DFT results

Sn₃S₄ (space group C2/m, #12); r2SCAN+rVV10; calculated bandgap: 0.46 eV
Cs₂(O₂)(OH) (space group Fmmm, #69); DFT-r2SCAN; EFG V_zz (H): 4.74 ×10²¹ V/m²; η_Q(H): 0.00; size of the H NMR quadrupolar coupling C_Q: 0.327 MHz; highest NQR transition frequency for H: 0.246 MHz
Ge₁₃C (space group Imm2, #44); DFT-PBEsol; enthalpy of formation: 0.16 eV atom⁻¹
Si2ON2 (space group Cmc21), B on Si's site; DD-RSH-CAM (remark: further charges may be stable); (1+/0) CTL above the VBM: 1.29 eV; (1+/0) CTL below the CBM: 6.85 eV; (0/1-) CTL above the VBM: 2.25 eV; (0/1-) CTL below the CBM: 5.89 eV
NiPtIrO6 (space group P-31c), at 300 K; r2SCAN+U; lattice thermal conductivity (k_L): 14 W/mK; phonon thermal conductivity of the isotopically pure crystal: 14 W/mK; lattice thermal conductivity at a crystallite size of 100 nm: 8.9 W/mK; lattice contribution to the thermal diffusivity: 4.9 mm²/s; ρc_v: 2.84 MJ/(m³ K); C_v-weighted anharmonic phonon linewidth as % of frequency: 0.84
Nd₂AuP₂O (space group C2/m, #12); DFT-r2SCAN; n(Nd 5d) per atom summed over filled states: 1.7; centre of gravity of the occupied Nd 5d states with respect to the Fermi energy: -3.97 eV; n(Au 5d) per atom summed over filled states: 9.5; centre of gravity of the occupied Au 5d states with respect to the Fermi energy: -5.70 eV; n(P 3p) per atom summed over filled states: 3.8; centre of gravity of the occupied P 3p states with respect to the Fermi energy: -3.55 eV
Ba₃H₅I (space group Cmcm, #63); r2SCAN + SOC; valence-band spin splitting: 0.00 meV; linear-in-k valence-band spin-splitting parameter: 0.00 eV Å; conduction-band spin splitting: 0.00 meV; spin-splitting parameter α of the conduction band: 0.00 eV Å
AlPSe₄ (space group P4̄2c, #112); r2SCAN+rVV10; energy above the convex hull: 0.0 meV per atom; cohesive energy of the solid: 3.49 eV atom⁻¹; crystal density: 3.76 g cm⁻³